Formula, Symmetry, System, Functional, Remark, Result
Ag6Au5, C2/m, -, r²SCAN, -, colour CIELAB (L*) 89; colour CIELAB (a*) 0.00; colour CIELAB (b*) 21; colour CIELAB (C*) 21
LuYO2(O2), Cm, -, an optimally tuned hybrid with spin-orbit coupling, -, calculated band gap 7.11 eV
Ni2Cu3Zn2, P-1, -, r²SCAN, -, unscreened plasma energy of free electrons 6.52 eV; least unscreened plasma energy over polarisations 6.34 eV; lowest plasmon 11.04 eV; plasmonic quality −ε1/ε2 at 633 nm 0.51; sunlight absorbed by an opaque piece 31 %; daylight through a 10 nm film 27 %
columbite-type cadmium metavanadate, -, -, "AMSET without the carriers' screening of phonons (r2SCAN's bands fitted to HSE06's, with spin-orbit coupling)", -, share of polar phonons in the pure crystal's scattering of electrons at 900 K 99 %; ratio of the best axis's peak power factor with electrons at 900 K by AMSET to the worst axis's at that doping 3.3; peak power factor with electrons at 900 K by AMSET along the best axis 1.7 μW/(cm K²); conductivity with 10¹⁹ electrons per cm³ at 900 K by AMSET 0.00 S/cm; mobility with 10¹⁹ electrons per cm³ at 900 K by AMSET 0.0 cm²/(V s)
Ti3Cu4In, P4/mmm, -, r²SCAN, -, volume 14.7 Å³/atom
Sr3NiPtO6, R-3c, -, r2SCAN+U, -, "rms displacement at 298 K (Sr, c) 0.078 Å; rms displacement at 298 K (Sr, perpendicular to c) 0.074 Å; rms displacement at 298 K (Ni, c) 0.072 Å; rms displacement at 298 K (Ni, perpendicular to c) 0.088 Å; rms displacement at 298 K (Pt, c) 0.052 Å; rms displacement at 298 K (Pt, perpendicular to c) 0.055 Å"
Fm-3m BaF2(111) on R-3 ScCl3(0001), -, -, r2SCAN+rVV10 with HSE06 band edges, -, valence offset (film less substrate) -0.293 eV; conduction offset (film less substrate) 3.39 eV
KNaGeO3, Pna21, -, r²SCAN, -, elastic constant (C11) 70.5 GPa; elastic constant (C12) 35.4 GPa; elastic constant (C13) 34.3 GPa; elastic constant (C22) 114 GPa; elastic constant (C23) 30.9 GPa; elastic constant (C33) 75.7 GPa
Mg2CoRh5B2, P4/mbm, -, r2SCAN+SOC, -, spin magnetisation 0.29 T
CsTiSeS2, P-1, -, r2SCAN+rVV10, -, mean Bader basin volume (Cs) 38.6 Å³; mean Bader basin volume (Ti) 9.7 Å³; mean Bader basin volume (Se) 33.6 Å³; mean Bader basin volume (S) 33.1 Å³
PtSe2/HfS2 vdW heterojunction, -, -, r2SCAN+rVV10, -, binding energy 14.19 meV/Å²; spacing 3.397 Å; interface dipole -0.045 eV
alpha-aluminum(III) oxide, R-3c, silicon–oxygen defect pair (Si_{Al}–O_{i}), HSE, shallow levels aren't counted, highest stable charge 2 e; lowest stable charge -3 e
rhodium(III) fluoride (RhF3), R-3c, -, r²SCAN, -, "electrons per atom (filled shells, Rh 4d) 7.0; band centre from the valence band top (filled shells, Rh 4d) -2.25 eV; electrons per atom (filled shells, F 2p) 5.5; band centre from the valence band top (filled shells, F 2p) -5.02 eV"
NiV2S4, Fd-3m, -, r²SCAN, -, states at the Fermi level 0.80 per eV per atom
FrTcF8, P4/nmm, -, r²SCAN, -, energy above hull 0.0 meV/atom; density 4.79 g/cm³; formation energy with spin-orbit coupling -2.221 eV/atom
NdSBr, P21/c, "(100) surface, Br-terminated, with Nd beneath", r2SCAN+rVV10, -, surface energy 0.42 J/m2